DFT results

Task: estimate the DFT-r2SCAN result for Au8CaPd4 [I4/mmm].
Answer: modulus of rigidity 32.4 GPa, Young's modulus E 89.5 GPa, Poisson's ratio ν 0.38, theoretical density 14.4 g/cm^3, bulk modulus under hydrostatic loading 125 GPa and A^U 1.3

Task: estimate the r²SCAN+rVV10 result for Cs2IN3 [P4/mbm].
Answer: modulus of rigidity 9.4 GPa, Young's modulus E 23.9 GPa, Poisson's ratio ν 0.27, theoretical density 4.12 g/cm^3, bulk modulus under hydrostatic loading 17.4 GPa and A^U 0.06

Task: estimate the DFT-r2SCAN result for As2AuPdSr [P4/nmm].
Answer: modulus of rigidity 26.6 GPa, Young's modulus E 72.6 GPa, Poisson's ratio ν 0.36, theoretical density 8.58 g/cm^3, bulk modulus under hydrostatic loading 89.1 GPa and A^U 0.32

Task: estimate the r²SCAN+U result for Ag2FeScO4 [P-3m1].
Answer: modulus of rigidity 39.4 GPa, Young's modulus E 108 GPa, Poisson's ratio ν 0.37, theoretical density 6.01 g/cm^3, bulk modulus under hydrostatic loading 137 GPa and A^U 7.1

Q: What does DFT-r2SCAN give for Ir11Zn6B5 [Pmm2]?
A: The modulus of rigidity is 94 GPa and the Young's modulus E is 250 GPa.

Q: What does DFT-r2SCAN give for Ca2Mg5Zn5 [Pmmm]?
A: The modulus of rigidity is 35.6 GPa, the Young's modulus E is 84.8 GPa, the Poisson's ratio ν is 0.19, the theoretical density is 3.49 g/cm^3, the bulk modulus under hydrostatic loading is 45.5 GPa and the A^U is 0.13.

Task: estimate the DFT-r2SCAN result for AgAlBaF6 [P312].
Answer: modulus of rigidity 14.0 GPa, Young's modulus E 38.9 GPa, Poisson's ratio ν 0.39, theoretical density 4.39 g/cm^3, bulk modulus under hydrostatic loading 53.4 GPa and A^U 2.9

Q: What does r²SCAN+rVV10 give for copper oxychloride [P2_1/m]?
A: The modulus of rigidity is 24.6 GPa, the Young's modulus E is 63.2 GPa, the Poisson's ratio ν is 0.29, the theoretical density is 3.69 g/cm^3, the bulk modulus under hydrostatic loading is 47.2 GPa and the A^U is 0.69.
Experimentally, Cu2(OH)3Cl (P21/m) has a density of 3.598 g/cm³ (botallackite, from X-ray cell).

Q: What does r²SCAN+rVV10 give for Ba2InZrS5 [Cmc21]?
A: The modulus of rigidity is 26.1 GPa, the Young's modulus E is 66.0 GPa, the Poisson's ratio ν is 0.26, the theoretical density is 4.63 g/cm^3, the bulk modulus under hydrostatic loading is 45.6 GPa and the A^U is 0.40.

Q: What does r²SCAN+rVV10 give for BaLa2Te4 [Cmcm]?
A: The modulus of rigidity is 16.1 GPa, the Young's modulus E is 42.5 GPa, the Poisson's ratio ν is 0.32, the theoretical density is 5.58 g/cm^3, the bulk modulus under hydrostatic loading is 39.0 GPa and the A^U is 0.59.

Q: What does DFT-r2SCAN give for AuCTi2 MAX phase?
A: The modulus of rigidity is 68 GPa and the Young's modulus E is 181 GPa.

Task: estimate the DFT-r2SCAN result for SrZnP2 [Pnma].
Answer: modulus of rigidity 39.3 GPa, Young's modulus E 96.7 GPa, Poisson's ratio ν 0.23, theoretical density 4.24 g/cm^3, bulk modulus under hydrostatic loading 59.3 GPa and A^U 0.20